First-principles data

When tetragonal Sr₄BaS₅ (strontium barium sulfide) (I4/mmm) is calculated with WC, the hole mass (harmonic mean over directions) is 0.529 m_e, the shear modulus (Hill average) is 32.93 GPa, the Young's modulus (Hill average) is 82.05 GPa, the elastic constant C11 is 95.08 GPa and the elastic constant C12 is 48.23 GPa.

We ran r2SCAN+rVV10 on monoclinic SrAg₂SiSTe₃ (Cm) (remark: doubtful: it relaxed to a cell whose proportions differ from the given one's by over 8%) and found that its hole mass (harmonic mean over directions) is 0.450 m_e.